Within rigid-ion Morse (force field), GeMn2O6Zr [R3, #146] is found to have a volume of the unit cell (hexagonal axes, Z = 3) of 335.2 Å³ and a volume per atom of 11.17 Å³.
Within r2SCAN+U, NaLaNiWO6 [P21/m] is found to have a volume of the unit cell of 238.4 Å³, a number of atoms in the cell of 20 and a volume per atom of 11.92 Å³.
Hf4O [Fdd2, #43] was studied in r2SCAN meta-GGA, where its volume of the unit cell equals 730.4 Å³ and its number of formula units Z equals 8.
Within r2SCAN meta-GGA, VOs8 [I4/mmm] is found to have a volume of the unit cell (Z = 2) of 252.2 Å³ and a volume per atom of 14.01 Å³.
Within PET-OMat-S (machine-learned potential), Hg6SeTe5 [P3m1, #156] is found to have a volume of the unit cell (12 atoms) of 431.2 Å³.
AgGa5Te8 [P-42m, #111] was studied in r2SCAN+rVV10, where its volume of the unit cell equals 429.5 Å³ and its number of formula units Z equals 1.
Within r2SCAN+rVV10, Na3Cd2NpSe6 [C2/m] is found to have a volume of the unit cell (Z = 2) of 578.9 Å³ and a volume per atom of 24.12 Å³.
Within DFT (PBEsol), Li2MgSiTe4 [I-4, #82] is found to have a volume of the unit cell (16 atoms) of 482.4 Å³.
Within HSE06 hybrid DFT, AgCuZn [I4mm, #107] is found to have a volume of the unit cell (6 atoms) of 88.10 Å³.
Ag6F8Sr [R-3, #148] was studied in r2SCAN meta-GGA (remark: doubtful: it relaxed to a cell whose proportions differ from the given one's by over 8%), where its volume of the unit cell (hexagonal axes) equals 703.2 Å³ and its number of formula units Z equals 3.
Within r2SCAN meta-GGA, Ac4Ge3 [I-43d] is found to have a volume of the unit cell (Z = 4) of 941.4 Å³ and a volume per atom of 33.62 Å³.
Within DFT (PBE), Sc2O2S [I4/mmm] is found to have a volume of the unit cell (10 atoms) of 142.3 Å³.
potassium hexafluoroaurate(V) (KAuF6) [R-3, #148] was studied in DFT (PBEsol), where its volume of the unit cell (hexagonal axes, Z = 3) equals 366.3 Å³ and its volume per atom equals 15.26 Å³.
Within r2SCAN meta-GGA, ordered Hf0.25Zr0.5Ti0.25Pt [Pm, #6] is found to have a volume of the unit cell of 293.0 Å³ and a number of atoms in the cell of 16.
Within vdW-DF-cx, rock salt calcia [Fm-3m, #225] is found to have a volume of the unit cell of 109.3 Å³ and a number of atoms in the cell of 8.
Within HSEsol, Hg7InS6Cl5 [P-1] is found to have a volume of the unit cell (Z = 2) of 961.8 Å³ and a volume per atom of 25.31 Å³.
Within r2SCAN+D3(BJ), NbS6Sn2 [R-3, #148] is found to have a volume of the unit cell (hexagonal axes, Z = 3) of 607.8 Å³.
Within BLYP, Ca2O6SnTi [P4/mmm, #123] is found to have a volume of the unit cell of 130.9 Å³, a number of formula units Z of 1 and a volume per atom of 13.09 Å³.
GeIn2O5Sn [P3m1, #156] was studied in r2SCAN+rVV10, where its volume of the unit cell (Z = 1) equals 124.9 Å³.
LiOH [P4mm] was studied in r2SCAN+rVV10, where its volume of the unit cell (3 atoms) equals 24.24 Å³.
Ga5PtSc3 [P-62m, #189] was studied in DFT (PBEsol), where its volume of the unit cell (9 atoms) equals 153.6 Å³.
Within vdW-DF2, Li3S2Se2V [Cmm2, #35] is found to have a volume of the unit cell (Z = 2) of 448.2 Å³.
rock-salt LaS [Fm-3m] was studied in PET-MAD-S 1.6 (machine-learned potential), where its volume of the unit cell equals 204.8 Å³ and its number of atoms in the cell equals 8.
CaGeNRu2 [Cmcm, #63] was studied in r2SCAN meta-GGA, where its volume of the unit cell (20 atoms) equals 308.6 Å³.